Within r²SCAN, trigonal Hf₃HgNd₃O₁₄Sb (space group P3₁21) is found to have a conventional cell volume (Z = 3) of 899.6 Å³.

monoclinic Cu₈Pt₂Rh (space group C2/m) was studied in GGA-PBEsol, where its unit cell volume equals 271.0 Å³, its number of atoms in the cell equals 22 and its volume per atom equals 12.32 Å³.

Ti2HfS4Se2 (space group Cm) was studied in rev-vdW-DF2, where its unit cell volume equals 375.0 Å³ and its number of atoms in the cell equals 18.

tetragonal Ir₂PdY₃ (space group P4/mmm) was studied in MACE-MPA-0 (machine-learned potential), where its cell volume equals 124.8 Å³ and its number of atoms in the cell equals 6.

Within HSE, monoclinic In₄N₉P₃ (space group P2₁) is found to have a volume of the unit cell of 420.2 Å³ and a number of atoms in the cell of 32.

tetragonal AlCoTi (space group I4mm) was studied in AM05, where its cell volume V (6 atoms) equals 79.30 Å³.

Within r²SCAN, Pd2CuAu3 (space group Cmmm) is found to have a cell volume of 375.6 Å³ and a number of atoms in the cell of 24.

Within DFT-LDA, chalcopyrite AgGaS2 (space group I-42d) is found to have a unit cell volume of 327.6 Å³, a number of formula units Z of 4 and a volume per atom of 20.47 Å³.

trigonal AlGaPSb (space group P3m1) was studied in DFT-LDA, where its conventional cell volume equals 94.83 Å³ and its number of formula units Z equals 1.

Within r²SCAN, rhombohedral BaH₆Pd₃ (space group R3) is found to have a volume of the unit cell (hexagonal axes, 30 atoms) of 360.9 Å³.

KMgAl3TiSi2O12 (space group C2) was studied in r²SCAN, where its cell volume (40 atoms) equals 483.6 Å³.

orthorhombic S₆Se₂ (space group Fddd) was studied in r2SCAN+rVV10, where its cell volume V equals 3363 Å³ and its number of formula units Z equals 16.

Within HSE06+D3, Bi2O2S (space group I4/mmm) is found to have a cell volume V (Z = 2) of 167.8 Å³.

monoclinic As₂CoMgO₇ (space group P2₁/c) was studied in r2SCAN+U, where its cell volume equals 534.6 Å³, its number of formula units Z equals 4 and its volume per atom equals 12.15 Å³.

ZrAu3 (space group P63/mmc) was studied in r²SCAN, where its volume of the conventional unit cell equals 148.1 Å³ and its number of atoms in the cell equals 8.

Within r²SCAN, tetragonal As₂MgO₄ (space group P4₂/mbc) is found to have a unit cell volume (28 atoms) of 392.0 Å³.